[r2SCAN meta-GGA] Na2ReF6 [P42/mnm]: magnitude of the Re spin magnetic moment with spin-orbit coupling = 1.46 μ_B, spin contribution to the total magnetic moment with SOC = 2.95 μB per formula unit
[r2SCAN meta-GGA] Sc₄AsSe₂S [P2/m, No. 10]: optical reflectivity R at 450 nm = 23 %, optical reflectivity R at 550 nm = 18 %, optical reflectivity R at 633 nm = 27 %, optical reflectivity R at 650 nm = 30 %
[PET-OMat-S+D3(BJ) (machine-learned potential)] CdI2-type VBr₂ [P-3m1, No. 164], 2D form, 2-layer (remark: not the ground state): cleavage energy Ecl = 0.3 J/m2
[r2SCAN meta-GGA] ZrMnSi₂ [Immm, No. 71], neutral point defect V_{Zr}, Zr-rich chemical potentials, position 4i, (x, y, z) = (0, 0, 0.14): ΔEf without atomic relaxation = 4.29 eV, change in net magnetic moment = 0.0 μ_B
[DD-RSH-CAM] CaGeSiO₅ [C2/c, No. 15], point defect N_{O}, on the 8f position with (x, y, z) = (0.19, 0.43, 0.91): acceptor level (0/1-) above Ev = 3.91 eV, acceptor level (0/1-) below Ec = 3.77 eV
[r2SCAN+rVV10] cubic TaC: photon-energy span of the hyperbolic band = 0.00 eV, metric chroma (C*) = 29, L* = 82, red–green coordinate a* = -2, b* = 29, smallest eigenvalue of the plasma frequency tensor = 8.48 eV
[r2SCAN+rVV10] LaY₂Sb₃ [Immm, No. 71]: real part ε1 of the complex permittivity for 633 nm light = 9.1, imaginary permittivity ε″ at 633 nm = 11
[r2SCAN meta-GGA] CdThTeO₆ [P-31c, No. 163]: average QTAIM atomic volume of Cd = 14.3 Å³, average QTAIM atomic volume of Th = 18.6 Å³, average QTAIM atomic volume of Te = 8.4 Å³, average QTAIM atomic volume of O = 14.3 Å³
[r2SCAN meta-GGA] Ti₄AuC₂Sb [P-6m2, No. 187]: density of states at the Fermi level with spin-orbit coupling = 0.49 per eV per atom
[r2SCAN+rVV10] Tl₃SbBr₆ [P2₁/c, No. 14]: Tl 6s orbital occupancy per atom = 1.9, thallium 6s band centre (filled states only, valence band top at zero) = -4.20 eV, Tl 6p orbital occupancy per atom = 0.8, Sb 5s orbital occupancy per atom = 2.0, antimony 5s band centre (filled states only, valence band top at zero) = -8.07 eV, Sb 5p orbital occupancy per atom = 2.1
[r2SCAN+rVV10 shifted to the HSE06 gap] C₁₈H₁₇ClFNOS [P2₁, No. 4]: real part of the refractive index for E ∥ b at 589 nm = 1.75, 589 nm refractive index for polarization 33° off the c-axis = 1.76, RI at 589 nm (vibration direction 54° from a) = 1.86
[HSE06 hybrid DFT] Na3Sr2PaO6 [C2/m]: computed bandgap = 5.3 eV